Calculated properties

compound  space group  system  method  remark  result  lab value
CuZn2AlTe4  I-42m, No. 121  -  r2SCAN + SOC  -  undoped thermopower S at 900 K with relaxation time inversely proportional to the DOS -754 μV K⁻¹  -
Fe2B(101) deposited on CuPN2(110)  -  -  r2SCAN+rVV10  this method failed a lab check: work of separation  interface separation energy 2.74 J m-2  -
CsHBrCl  Ima2, No. 46  -  r2SCAN+rVV10  -  modulus of rigidity 4.6 GPa; modulus of elasticity 12.5 GPa; Poisson's ratio (μ) 0.35; mass density 3.30 g/cm³; bulk modulus (K) 13.3 GPa; A^U 0.72  -
Ba4TiSb4  P42/nmc, No. 137  -  r2SCAN+rVV10  -  highest phonon frequency ω_max 270 cm-1; maximum longitudinal phonon frequency at the Gamma point 269 cm-1; mean vibrational frequency 100 cm-1; T_D derived from the average phonon frequency 192 K; largest gap in the vibrational density of states (VDOS) 100 cm-1; energy of zero-point lattice vibrations 18.6 meV atom⁻¹  -
Ni3Sb on SiGe(110)  -  -  r2SCAN with HSE06 band edges  this method failed its lab check  electron barrier height 0.73 eV; hole barrier height 0.30 eV  -
Ni3Si  Pm-3m  -  GGA-PBE  -  bulk modulus K 214 GPa  -
Zr2NH2  P-3m1, No. 164  -  r²SCAN  -  Zr 4d partial density of states at the Fermi level per eV per Zr atom 0.74; N 2p partial density of states at the Fermi level per eV per N atom 0.10; H 1s partial density of states at the Fermi level per eV per H atom 0.012  -
PdSn  Pnma, No. 62  (101)-oriented surface, top layer Pd, then PdSn  r²SCAN  -  scalar surface stress ½ Tr f (positive if tensile) 0.7 N/m  -
WMoRhIr  Pmmm  -  r²SCAN  metallic, and in good metals electrons carry most of the heat  Wiedemann–Franz estimate of κ_e at T = 300 K 97 W/m-K; Pugh ratio (K/G) 1.80; v_l 5.91 km/s; v_t 3.34 km/s; average sound velocity 3.71 km/s; Debye temperature T_D 451 K; κ_ph,min 1.2 W/m-K  -
K4Nb2Si8O23  P-1, No. 2  -  r²SCAN  -  mean Bader charge on potassium atoms 0.90 e; mean Bader charge on niobium atoms 2.93 e; mean Bader charge on silicon atoms 3.34 e; mean Bader charge on oxygen atoms -1.57 e  -
CaAl2Si2O8  P21, No. 4  -  r²SCAN  -  modulus of rigidity 44.6 GPa; modulus of elasticity 112 GPa; Poisson's ratio (μ) 0.26; mass density 2.70 g/cm³; bulk modulus (K) 76.1 GPa; A^U 0.27  density 2.7 g/cm³ (svyatoslavite, monoclinic); CaAl2Si2O8 (Ca-feldspar, P-1): Young's modulus 99 GPa; CaAl2Si2O8 (anorthite, P-1): shear modulus 39.9 GPa (single crystal, 298 K, isotropic average), Poisson's ratio 0.29 (298 K, average over crystal directions), bulk modulus 84.2 GPa (298 K, adiabatic, Voigt-Reuss-Hill average)
Pb on CdSe(10-10)  -  -  r²SCAN  -  γ_int 0.17 J m-2  -
Ca8Mn5Ti3O23  Pmm2, No. 25  -  HSE  -  magnitude of the largest Mn magnetic moment within atomic spheres 3.29 μ_B  -
AlAs  -  complex of O at the As position and an As vacancy  HSE  the host may rearrange around O_As–v_As(0); the host may rearrange around O_As–v_As(-1); O_As–v_As can rearrange into a lower defect  acceptor level (0/-1) above E_v 1.54 eV; acceptor level (0/-1) below E_c 0.55 eV  -
LiBe4P3  R-3m  -  r²SCAN  -  electron effective mass 0.37 mₑ  -
NiBr2  R-3m, No. 166  -  r2SCAN+U+rVV10  -  Br NQCC (absolute value) 38.5 MHz; highest NQR transition frequency for Br 19.3 MHz  -